r²SCAN gives indium hafnium fluoride (In2HfF6) (P-3m1) a conventional cell volume (9 atoms) of 190.2 Å³ and a volume per atom of 21.13 Å³.

r2SCAN0 predicts that grossular garnet Ca3Al2Si3O12 has a unit cell volume (160 atoms) of 1637 Å³ and a volume per atom of 10.23 Å³.

GGA-PBEsol gives Zn2Hg3STe4 (Cm) a volume of the unit cell of 601.3 Å³ and a number of formula units Z of 2.

r²SCAN predicts that RuB2 (Pmmn) has a cell volume V (6 atoms) of 53.77 Å³.

r2SCAN+rVV10 predicts that ScAl3Si2O10 (Pnn2) has a cell volume V (Z = 2) of 361.0 Å³.

GGA-PBEsol gives Hg3Cd5S7Se (P3m1) a conventional cell volume of 407.8 Å³ and a number of formula units Z of 1.

r²SCAN predicts that magnesium titanium telluride (MgTiTe2) (P6_3/mmc) has a unit cell volume of 191.4 Å³, a number of formula units Z of 2 and a volume per atom of 23.92 Å³.

GGA-PBE gives Sn3GeO8 (Immm) a unit cell volume of 285.7 Å³ and a number of atoms in the cell of 24.

PET-OMAD-S (machine-learned potential) predicts that NaReO4 (I41/a) has a unit cell volume (Z = 4) of 335.5 Å³.

r²SCAN gives InGa4AlAs2N4 (P1) a volume of the unit cell of 178.5 Å³ and a number of atoms in the cell of 12.

MACE-MPA-0 (machine-learned potential) predicts that Hf2In intermetallic (P2_1/m) has a cell volume V of 130.9 Å³, a number of atoms in the cell of 6 and a volume per atom of 21.82 Å³.

MACE-MPA-0 (machine-learned potential) predicts that MnNiSi4 (P4/mmm) has a cell volume V (Z = 1) of 78.12 Å³.

GGA-PBEsol predicts that BaLa2ZrO6 (R3) has a unit-cell volume (hexagonal axes) of 497.9 Å³ and a number of atoms in the cell of 30.

GGA-PBEsol predicts that calcium orthostannate (Ca2SnO4) (Pbam) has a unit cell volume of 180.9 Å³ and a number of formula units Z of 2.

r²SCAN predicts that NaTiNbSe4 (Cm) has a unit-cell volume (Z = 2) of 330.1 Å³.

r2SCAN+rVV10 predicts that cesium tin telluride (CsSn6Te8) (C2/m) has a unit cell volume (Z = 2) of 1082 Å³.

GGA-PBEsol predicts that Hf3CN (R3m) has a volume of the unit cell (hexagonal axes) of 211.2 Å³ and a number of formula units Z of 3.

r2SCANh gives AgPbCu15Zn7Sn8S32 (P1) a unit cell volume (64 atoms) of 1306 Å³ and a volume per atom of 20.40 Å³.

GGA-PBEsol predicts that Y3Zr3Sb2As4 (P-1) has a volume of the unit cell of 275.6 Å³, a number of formula units Z of 1 and a volume per atom of 22.97 Å³.

HSE12s+SOC predicts that Sc3Sb2Se (Immm) has a unit cell volume (Z = 2) of 282.7 Å³ and a volume per atom of 23.56 Å³.

r²SCAN gives sodium manganese tantalum sulfide (Na3Mn2TaS6) (C2/m) a unit cell volume of 465.4 Å³, a number of atoms in the cell of 24 and a volume per atom of 19.39 Å³.

PET-OMat-S (machine-learned potential) gives gold mercury aluminum sulfide (AuHg2AlS4) (I-42m) a cell volume V (Z = 2) of 383.6 Å³.

PET-MAD-S 1.6 (machine-learned potential) predicts that Sn5Ge4Si3 (P3m1) has a cell volume V (Z = 1) of 324.8 Å³ and a volume per atom of 27.07 Å³.

rev-vdW-DF2 predicts that carbon dioxide (CO2) (Pnma) has a volume of the conventional unit cell (Z = 4) of 172.1 Å³.

r²SCAN gives calcium magnesium oxide (CaMg3O4) (P6_3/mmc) a volume of the conventional unit cell (16 atoms) of 165.0 Å³.

vdW-DF-cx predicts that modified-fluorite ruthenium dioxide has a cell volume V (Z = 4) of 112.8 Å³.

SCAN predicts that Ti2Au intermetallic (I4/mmm) has a volume of the conventional unit cell (6 atoms) of 100.4 Å³.

BEEF-vdW predicts that zirconium palladium silicide (ZrPd3Si2) (P6/mmm) has a unit cell volume of 98.42 Å³ and a number of atoms in the cell of 6.

r²SCAN gives strontium fluorochloride (SrClF) (P-62m) a volume of the conventional unit cell of 175.1 Å³ and a number of formula units Z of 3.

r²SCAN gives alpha-Ta2C (P-3m1) a cell volume V of 41.40 Å³ and a number of formula units Z of 1.

N12 predicts that SrPdBr6 (R-3) has a unit-cell volume (hexagonal axes, 24 atoms) of 729.5 Å³.

r²SCAN gives osmium rhenium chloride (OsReCl6) (P-31m) a unit cell volume of 201.4 Å³ and a number of atoms in the cell of 8.